Li2GaAlSe4 in I-42m; r²SCAN+D4+SOC; unit cell volume: 362.3 Å³; number of formula units Z: 2
HfNiOsB in Pmma; DFT-r2SCAN; unit cell volume: 99.20 Å³; number of atoms in the cell: 8
SrAsH in P21/m; rev-vdW-DF2; unit cell volume (6 atoms): 133.7 Å³
Ba2RhCuZn6 in Fm-3m; DFT-r2SCAN; unit cell volume: 890.8 Å³; number of atoms in the cell: 40
WPd2Au in R-3m; PET-MAD-S 1.6 (machine-learned potential); unit cell volume (hexagonal axes, 12 atoms): 189.1 Å³
L12 ScGa3 in Pm-3m; DFT (LDA); unit cell volume (Z = 1): 63.80 Å³
La2Pt3MnSi4 in P-4m2; SevenNet-l3i5 (machine-learned potential); unit cell volume: 181.5 Å³; number of formula units Z: 1; volume per atom: 18.15 Å³
Cs2SbO2(AsO4) in P21/m; DFT-r2SCAN; unit cell volume: 386.4 Å³; number of formula units Z: 2
Cu3Au-type PdCu3; DFT (LDA); unit cell volume (Z = 1): 46.91 Å³
Zr4CN3 in Pm; DFT-PBEsol; unit cell volume: 108.4 Å³; number of atoms in the cell: 8
CuV2O6 in P-1; MACE-MPA-0+D3(BJ) (machine-learned potential); unit cell volume (9 atoms): 110.8 Å³; volume per atom: 12.31 Å³
HfWZr2C4 in R-3m; N12; unit cell volume (hexagonal axes): 279.0 Å³; number of atoms in the cell: 24; volume per atom: 11.63 Å³
C13H7F6N5 in C2/c; r²SCAN+rVV10; unit cell volume: 1259 Å³; number of atoms in the cell: 124
NaMn2Cl5 in Cmcm; r²SCAN+U+rVV10; unit cell volume: 903.4 Å³; number of formula units Z: 4
Fe2CoNiB4 in Pm; PET-OMat-S (machine-learned potential); unit cell volume (Z = 1): 63.10 Å³
Pd4Ag3 in Immm; SevenNet-l3i5 (machine-learned potential); unit cell volume: 230.3 Å³; number of atoms in the cell: 14